{"formula": "Al1 Ga1 N1 P1", "sg": "No. 156", "xc": "PBEsol", "unit cell volume [Å³]": 61.66, "number of atoms in the cell": 4, "volume per atom [Å³]": 15.42}